First-principles data

RbAcMnSe3 (space group P2_1/m) by r²SCAN+rVV10 -> shortest Mn–Se bond length 2.48 Å, shortest Ac–Se bond length 3.07 Å, shortest Rb–Se bond length 3.47 Å
cubic Laves phase LuCo2 (space group Fd-3m) by DFT (r2SCAN) -> Lu-site V_zz 0.00 ×10²¹ V/m², Co-site V_zz -3.24 ×10²¹ V/m², (V_xx − V_yy)/V_zz at the Co site 0.00, size of the Co NMR quadrupolar coupling C_Q 32.9 MHz, Co NQR frequency ν_NQR (highest line) 7.06 MHz